Au2GaSn [Pmmn] | r²SCAN | ħω_p: 6.54 eV | √⟨v_F²⟩: 10.7 ×10⁵ m/s | figure of merit ρ0λ: 13.0 ×10⁻¹⁶ Ω m² | lowest free-carrier plasma energy: 5.98 eV | plasma frequency along the direction where it is highest: 6.90 eV | ρ × λ (best axis): 11.6 ×10⁻¹⁶ Ω m²
Y3Rh9Sn3As2 [P-62m] | r²SCAN | ħω_p: 3.31 eV | √⟨v_F²⟩: 4.04 ×10⁵ m/s | figure of merit ρ0λ: 22.5 ×10⁻¹⁶ Ω m² | lowest free-carrier plasma energy: 1.93 eV | plasma frequency along the direction where it is highest: 5.04 eV | ρ × λ (best axis): 10.5 ×10⁻¹⁶ Ω m²
InVSc2C [P4/mmm] | r²SCAN | ħω_p: 2.16 eV | √⟨v_F²⟩: 3.32 ×10⁵ m/s | figure of merit ρ0λ: 37.3 ×10⁻¹⁶ Ω m² | lowest free-carrier plasma energy: 2.07 eV | plasma frequency along the direction where it is highest: 2.34 eV | ρ × λ (best axis): 33.4 ×10⁻¹⁶ Ω m²
AuPd5Mn2 [Pbam] | r²SCAN | ħω_p: 5.26 eV | √⟨v_F²⟩: 5.10 ×10⁵ m/s | figure of merit ρ0λ: 11.4 ×10⁻¹⁶ Ω m² | lowest free-carrier plasma energy: 5.20 eV | plasma frequency along the direction where it is highest: 5.35 eV | ρ × λ (best axis): 10.8 ×10⁻¹⁶ Ω m²
Ti2HfS [Cmcm] | r²SCAN | ħω_p: 2.62 eV | √⟨v_F²⟩: 2.69 ×10⁵ m/s | figure of merit ρ0λ: 20.5 ×10⁻¹⁶ Ω m² | lowest free-carrier plasma energy: 2.44 eV | plasma frequency along the direction where it is highest: 2.81 eV | ρ × λ (best axis): 18.8 ×10⁻¹⁶ Ω m²
Al3Mg3Sc2 [Pm] | r²SCAN | ħω_p: 3.91 eV | √⟨v_F²⟩: 4.78 ×10⁵ m/s | figure of merit ρ0λ: 17.0 ×10⁻¹⁶ Ω m² | lowest free-carrier plasma energy: 3.31 eV | plasma frequency along the direction where it is highest: 4.25 eV | ρ × λ (best axis): 12.2 ×10⁻¹⁶ Ω m²
GaPdCu2 [P4/mmm] | r²SCAN | ħω_p: 7.16 eV | √⟨v_F²⟩: 7.75 ×10⁵ m/s | figure of merit ρ0λ: 8.07 ×10⁻¹⁶ Ω m² | lowest free-carrier plasma energy: 6.34 eV | plasma frequency along the direction where it is highest: 7.54 eV | ρ × λ (best axis): 7.94 ×10⁻¹⁶ Ω m²
IrAg2CsCl8 [P-1] | r2SCAN+rVV10 | ħω_p: 1.11 eV | √⟨v_F²⟩: 1.82 ×10⁵ m/s | figure of merit ρ0λ: 76.0 ×10⁻¹⁶ Ω m² | lowest free-carrier plasma energy: 0.57 eV | plasma frequency along the direction where it is highest: 1.55 eV | ρ × λ (best axis): 39.5 ×10⁻¹⁶ Ω m²
GaCo8Mn4Si3 [R-3m] | r²SCAN | ħω_p: 3.60 eV | √⟨v_F²⟩: 3.83 ×10⁵ m/s | figure of merit ρ0λ: 16.0 ×10⁻¹⁶ Ω m² | lowest free-carrier plasma energy: 3.33 eV | plasma frequency along the direction where it is highest: 3.73 eV | ρ × λ (best axis): 14.6 ×10⁻¹⁶ Ω m²
ordered Sr0.5Ca0.5NiIn2 [Amm2] | r²SCAN | ħω_p: 4.11 eV | √⟨v_F²⟩: 5.66 ×10⁵ m/s | figure of merit ρ0λ: 17.6 ×10⁻¹⁶ Ω m² | lowest free-carrier plasma energy: 3.37 eV | plasma frequency along the direction where it is highest: 4.64 eV | ρ × λ (best axis): 14.6 ×10⁻¹⁶ Ω m²
Ga4Pt4Sr3 [Immm] | r²SCAN | ħω_p: 4.42 eV | √⟨v_F²⟩: 5.84 ×10⁵ m/s | figure of merit ρ0λ: 15.4 ×10⁻¹⁶ Ω m² | lowest free-carrier plasma energy: 4.05 eV | plasma frequency along the direction where it is highest: 4.94 eV | ρ × λ (best axis): 12.2 ×10⁻¹⁶ Ω m²
Rh3Fe3Si2 [R3m] | r²SCAN | ħω_p: 4.42 eV | √⟨v_F²⟩: 3.94 ×10⁵ m/s | figure of merit ρ0λ: 16.5 ×10⁻¹⁶ Ω m² | lowest free-carrier plasma energy: 4.10 eV | plasma frequency along the direction where it is highest: 4.56 eV | ρ × λ (best axis): 15.1 ×10⁻¹⁶ Ω m²